Simulation summary

compound; space group; theory; calculated band gap [eV]
wurtzite-derived Mg₂SbN₃; Cmc2₁; DD-r2SCANH with spin-orbit coupling; 3.4
CdIn₂SeTe₃; P1; GW (G₀W₀@r2SCAN); 1.8
Mg₂ZrO₄; C2/m; GW (G₀W₀@r2SCAN); 6.1
UGeTe; I4/mmm; HSE06; 0.0